{"formula": "monoclinic HfO2", "sg": "P21/c", "case": "C on O's site next to Ca on Hf's site", "xc": "DFT (r2SCAN)", "lowest energy found relative to the nearest-neighbour configuration for defects 4.6 Å apart in charge state -4 [eV]": -0.86, "lowest energy found relative to the nearest-neighbour configuration for defects 4.92 Å apart in charge state -4 [eV]": -1.01}
{"formula": "rutile SnO2", "case": "Zn_Sn–Ta_Sn pair", "xc": "DFT (r2SCAN)", "lowest energy found relative to the nearest-neighbour configuration for defects 4.76 Å apart in charge state -1 [eV]": 0.77}
{"formula": "β-Ga2O3", "case": "Sn_Ga–Ge_Ga pair", "xc": "DFT (r2SCAN)", "lowest energy found relative to the nearest-neighbour configuration for defects 4.47 Å apart in charge state +2 [eV]": -0.11}
{"formula": "HfZrO4", "sg": "Pc", "case": "F on O's site next to Sc on Hf's site, an ordered alloy", "xc": "DFT (r2SCAN)", "lowest energy found relative to the nearest-neighbour configuration for defects 3.55 Å apart in charge state 0 [eV]": 0.30, "lowest energy found relative to the nearest-neighbour configuration for defects 3.74 Å apart in charge state 0 [eV]": 0.32, "lowest energy found relative to the nearest-neighbour configuration for defects 4.45 Å apart in charge state 0 [eV]": 0.30, "lowest energy found relative to the nearest-neighbour configuration for defects 4.74 Å apart in charge state 0 [eV]": 0.33, "lowest energy found relative to the nearest-neighbour configuration for defects 4.77 Å apart in charge state 0 [eV]": 0.33, "lowest energy found relative to the nearest-neighbour configuration for defects 4.81 Å apart in charge state 0 [eV]": 0.31}